Simulation summary

According to r²SCAN+rVV10, C11H8N2S [P21] has an electron band mass of 3.90 m0. At the r²SCAN with HSE06 band edges level, the S vacancy in SrMg2S3 [P-3m1] (1b (0 0 0.5), allowed μi giving the lowest defect E_form) (remark: further charges may be stable) shows a defect formation energy with EF halfway between the VBM and CBM of -0.21 eV. According to r²SCAN, Hg2GeO4 [Fddd] has a Bader partial charge averaged over Hg sites of 1.10 e, a Bader partial charge averaged over Ge sites of 2.44 e and a Bader partial charge averaged over O sites of -1.16 e. At the DFT-LDA level, MgZrNi [P-62m] shows an average volume per atom of 16.3 Å³ per atom. At the HSE06 with spin–orbit coupling level, holes in Sr2CaUO6 [P21/c] shows a peak thermoelectric power factor per relaxation time at 300 K of 8.9 ×10¹⁰ W/(m K² s), a peak thermoelectric power factor per relaxation time at 600 K of 10 ×10¹⁰ W/(m K² s) and a peak thermoelectric power factor per relaxation time at 900 K of 10 ×10¹⁰ W/(m K² s). According to r²SCAN, ordered In0.5Al0.5N [Pna21] has a powder d_eff of 1.64 pm/V, a largest second-harmonic generation d coefficient for all-parallel polarisations of 2.69 pm/V and a Miller's delta of 0.018 pm/V. At the r²SCAN+rVV10 level, BiPoI [P3m1] shows a ΔE_hull of 0.0 meV per atom, an E_coh per atom of 2.51 eV/atom, a crystallographic density Dx of 7.69 g/cm^3 and an energy of formation including the spin-orbit interaction of -0.286 eV/atom. According to r²SCAN+rVV10, Y6GeTe3S2 [C2/m] (remark: metallic, and in good metals electrons carry most of the heat) has a bulk modulus divided by modulus of rigidity of 1.61, a speed of sound (longitudinal) of 4.94 km/s, a transverse sound velocity of 2.88 km/s, a Debye sound velocity vD of 3.20 km/s, a Debye characteristic temperature of 323 K and an amorphous limit of the lattice thermal conductivity of 0.69 W/(m K).